Within PET-MAD-S 1.6 (machine-learned potential), wurtzite CdSe (space group P6_3mc, No. 186) is found to have a unit-cell volume (4 atoms) of 115.4 Å³.

GeSe (space group P6_3/mmc, No. 194) was studied in r²SCAN, where its unit cell volume equals 90.20 Å³, its number of formula units Z equals 2 and its volume per atom equals 22.55 Å³.

GaAs (space group P63/mmc) was studied in PBEsol, where its unit-cell volume (4 atoms) equals 75.46 Å³.

C15 YFe2 was studied in B3LYP, where its volume of the conventional unit cell equals 444.7 Å³, its number of formula units Z equals 8 and its volume per atom equals 18.53 Å³.

Within r²SCAN, LiBC3 (space group Fmmm) is found to have a volume of the unit cell (Z = 8) of 345.2 Å³.

Within r²SCAN+D3(BJ), LaHBrI (space group P-3m1, No. 164) is found to have a volume of the conventional unit cell (8 atoms) of 221.3 Å³.

L10 CoPt was studied in PBE, where its cell volume (Z = 1) equals 26.98 Å³.

SnSb2O6 (space group C2/c, No. 15) was studied in r²SCAN, where its unit-cell volume equals 460.2 Å³ and its number of formula units Z equals 4.